- FeNiPt8 (space group P2/m, No. 10): PET-OMat-S (machine-learned potential) unit-cell volume (10 atoms) 149.0 Å³
- CaO: r²SCAN+rVV10 unit-cell volume 109.0 Å³, number of atoms in the cell 8
- ScNiH3 (space group Cmcm, No. 63): r2SCAN meta-GGA unit-cell volume (Z = 4) 156.2 Å³, volume per atom 7.810 Å³
- AuPSeS (space group P1, No. 1): vdW-DF3-opt1 unit-cell volume (Z = 2) 178.6 Å³